TiW6Cr (P4/mmm) / DFT-r2SCAN / real part of the relative permittivity at 633 nm: -1.5 / imaginary part of the dielectric constant at a wavelength of 633 nm: 27
Cu3Zn(P2O7)2 (P2_1/c) / r2SCAN+U / shortest P–O distance: 1.49 angstrom / shortest Zn–O distance: 1.86 angstrom / shortest Cu–O distance: 1.93 angstrom
Sr5Sn2P6 (Pbam), (010)-oriented surface, Sr termination above P, from the bulk band edges / r2SCAN+rVV10 / surface ionisation energy: 2.33 eV
Ca2CuAlO5 (Ima2) / DFT-r2SCAN / elastic stiffness constant C44: 75.4 GPa / elastic stiffness constant C55: 72.6 GPa / elastic stiffness constant C66: 79.9 GPa
ZrTiCuIn (P4mm) / DFT-r2SCAN / shortest Ti–Cu distance: 2.63 angstrom / shortest Zr–Cu distance: 2.85 angstrom / shortest Ti–In distance: 2.99 angstrom
HfSn2Se5Te (Cm) / r2SCAN+rVV10 / lowest zone-centre optic mode frequency (negative when imaginary): 35.87 cm^-1
orthorhombic perovskite GdRuO3 / DFT-r2SCAN / Gd-site Vzz: -14.8 ×10²¹ V/m² / η of the EFG at Gd: 0.02 / absolute value of eQV_zz/h at the gadolinium nucleus: 455 MHz / highest Gd NQR frequency: 228 MHz / Ru-site Vzz: -12.0 ×10²¹ V/m² / η of the EFG at Ru: 0.68
diruthenium phosphide (Pnma) / DFT-r2SCAN / P-site Vzz: 2.99 ×10²¹ V/m² / η of the EFG at P: 0.41
Pd2Cu2AgAu2 (C2/m) / DFT-r2SCAN / incompressibility: 155 GPa
LiSrO (P4/nmm), (001)-oriented surface / DFT-PBEsol / surface formation energy: 0.54 J m-2
ordered Rb0.5Na0.5OsO4 (C2/m) / DFT-r2SCAN / energy above the ground-state hull: 47 meV/atom / cohesive energy: 4.73 eV atom⁻¹ / ρ: 4.31 g/cm^3 / E_form (SOC): -1.326 eV atom⁻¹
PbGe3Te4 (Pm) / GW (G₀W₀@r2SCAN) (remark: doubtful: the cells may differ in a second way, such as a distortion that only some of them made, so their differences needn't come from the stated change) / calculated band gap: 0.67 eV
Sr4Bi2O (I4mm), holes / r2SCAN with spin–orbit coupling (remark: The undoped crystal's own electrons and holes change the coefficient by 10 μV/K or more up to 10¹⁸ per cm³ at 900 K, and the second set's often at heavier doping and lower temperature too. Those values hang on the gap, and on giving electrons and holes the same relaxation time. r2SCAN usually makes a gap too narrow. HSE06 gives these bands a gap of 0.88 eV) / thermopower at 900 K for a doping level of 1e+18 cm⁻³: 453 μV/K / thermopower at 900 K for a doping level of 1e+19 cm⁻³: 366 μV/K / thermopower at 900 K for a doping level of 1e+20 cm⁻³: 184 μV/K / thermopower at 900 K for a doping level of 1e+21 cm⁻³: 51 μV/K
Ra2Cu2VF12 (P-1) / r2SCAN+U / ρ: 5.95 g/cm^3 / energy relative to competing phases: 2 meV/atom
TlBaCeBr6 (P-31c) / r2SCAN+U / volume per atom: 42.0 Å³ per atom
Zr2ON2 (P1), Zr self-interstitial / r2SCAN with HSE06 band edges (remark: further charges may be stable) / (0/1+) level relative to the valence band maximum: 2.52 eV / (0/1+) level's depth below the conduction band minimum: 0.13 eV
SrGaS3 (C2) / r2SCAN+rVV10 / ρ: 3.59 g/cm^3 / energy relative to competing phases: 27 meV/atom / cohesive energy: 4.28 eV atom⁻¹
C10H11Cl4GaN2 (Cmc2_1) / r2SCAN+rVV10 / energy above the ground-state hull: 172 meV/atom / cohesive energy: 4.62 eV atom⁻¹ / ρ: 1.75 g/cm^3
Tl4SrMn3F12 (Im-3m) / DFT-HSE06 / calculated electronic band gap Eg with SOC included: 3.38 eV
BaSnCuSe3 (P2_1/m) / MACE-MPA-0 (machine-learned potential) / isotropic shear modulus μ (Hill approximation): 17.80 GPa / VRH Young's modulus: 44.95 GPa / Hill-averaged Poisson ratio: 0.263 / longitudinal acoustic velocity (polycrystalline average): 3.192 km s⁻¹ / polycrystalline transverse sound velocity: 1.810 km s⁻¹ / Debye temperature (elastic): 196.5 K
Cu2CoAlO4 (P-3m1) / WC / calculated smallest valence-to-conduction band gap at the same k-point: 1.099 eV
α-lithia / DFT-PBEsol / formation enthalpy: -1.87 eV atom⁻¹; vs lab value: formation enthalpy = -142.4 kcal/mol, or -2.058 eV/atom (fluorite type, 298 K)
monoclinic Cu2GeS3 (Cc) / DFT-PBEsol / formation enthalpy: -0.36 eV atom⁻¹; vs lab value: formation enthalpy = -226 kJ/mol (298 K, EMF)
wurtzite magnesia / DFT-r2SCAN / modulus of rigidity: 48 GPa / E-modulus: 127 GPa; vs lab value: MgO (NaCl type, Fm-3m): Young's modulus = 310 GPa (polycrystal); MgO (rock salt, Fm-3m): shear modulus = 130 GPa (293 K)